## Sr3CaTiO6 [R-3c]
r2SCAN results
unit cell volume (hexagonal axes, Z = 6): 941.2 Å³

## Li3Tl [Fm-3m]
r2SCAN results
unit cell volume (16 atoms): 292.9 Å³

## MgRhPtAu [Pmmm]
PET-MAD-S 1.6 (machine-learned potential) results
cell volume: 61.35 Å³
number of formula units Z: 1

## ScLa2Y [P4/mmm]
r2SCAN results
volume of the unit cell: 133.8 Å³
number of atoms in the cell: 4
volume per atom: 33.45 Å³

## AlGaB2As4 [P-42m]
MACE-MPA-0 (machine-learned potential) results
unit cell volume (8 atoms): 148.4 Å³

## Sr2In [I4/mmm]
PBEsol results
unit-cell volume: 232.1 Å³
number of formula units Z: 2

## Cd5SeTe4 [I-4]
PBEsol results
volume of the conventional unit cell: 657.1 Å³
number of formula units Z: 2
volume per atom: 32.86 Å³

## YAg [Cmcm]
PET-OMat-S (machine-learned potential) results
cell volume: 198.4 Å³
number of atoms in the cell: 8

## Cs3AcBi2O6 [P-3m1]
r²SCAN+rVV10 results
unit cell volume (Z = 1): 290.4 Å³
volume per atom: 24.20 Å³

## NiZnGe [Pmmm]
HSE06 results
unit cell volume: 44.99 Å³
number of formula units Z: 1

## TaPt12Ag3 [P4/mmm]
r2SCAN results
volume of the unit cell (Z = 1): 249.9 Å³

## TaNb3Sb4 [Pmm2]
r2SCAN results
cell volume V: 169.7 Å³
number of formula units Z: 1
volume per atom: 21.22 Å³

## In3AsSb2 [I-4m2]
MACE-MPA-0 (machine-learned potential) results
conventional cell volume (12 atoms): 407.0 Å³
volume per atom: 33.92 Å³

## cubic BAs [F-43m]
MACE-MPA-0 (machine-learned potential) results
unit cell volume (Z = 4): 111.0 Å³

## GaP
GFN1-xTB (tight binding) results
unit cell volume (8 atoms): 180.3 Å³

## HfGeSi2O8 [P3m1]
PET-OMAD-S (machine-learned potential) results
unit cell volume (12 atoms): 247.9 Å³

## KTiPtAuSb2 [R3m]
r2SCAN results
unit cell volume (hexagonal axes): 466.9 Å³
number of formula units Z: 3
volume per atom: 25.94 Å³

## CoMn [Pm-3m]
PBEsol results
unit cell volume (2 atoms): 22.17 Å³

## Mn2Fe2Co [Cm]
SevenNet-l3i5 (machine-learned potential) results
cell volume V (10 atoms): 109.3 Å³

## Nb5Te4 [I4/m]
PET-OMat-S (machine-learned potential) results
unit cell volume (18 atoms): 408.1 Å³

## HfTiAsSb [P63mc]
PBEsol results
cell volume V: 162.6 Å³
number of formula units Z: 2
volume per atom: 20.32 Å³

## ZnTe [P63/mmc]
r2SCAN results
remark: doubtful: it relaxed to a cell whose proportions differ from the given one's by over 8%
unit cell volume: 121.6 Å³
number of atoms in the cell: 4
volume per atom: 30.39 Å³

## SrIr2As2 [P4/nmm]
r2SCAN results
cell volume (Z = 2): 187.5 Å³

## Mg2SeS [R-3m]
r2SCAN results
unit cell volume (hexagonal axes): 228.4 Å³
number of formula units Z: 3

## Sn2GeSiN4 [I-42m]
r2SCAN results
unit cell volume: 214.4 Å³
number of formula units Z: 2

## Tl3InS4 [I422]
PET-OMat-S (machine-learned potential) results
volume of the conventional unit cell (16 atoms): 435.7 Å³

## Sn5S2SeTe2 [C2/m]
PET-OMat-S (machine-learned potential) results
cell volume: 570.0 Å³
number of atoms in the cell: 20
volume per atom: 28.50 Å³

## CdHgS2 [P3m1]
Stillinger-Weber (force field) results
unit-cell volume (4 atoms): 99.94 Å³

## Sc2S9 [C2/c]
r²SCAN+rVV10 results
unit cell volume (44 atoms): 1023 Å³

## PaRe2Ge [Fm-3m]
PBEsol results
unit cell volume: 275.4 Å³
number of formula units Z: 4

## Fe3O2(SO4)2 [P-1]
r2SCAN results
volume of the conventional unit cell: 171.8 Å³
number of formula units Z: 1

## Ca3FeRhO6 [R-3c]
r2SCAN results
volume of the unit cell (hexagonal axes): 779.5 Å³
number of atoms in the cell: 66
volume per atom: 11.81 Å³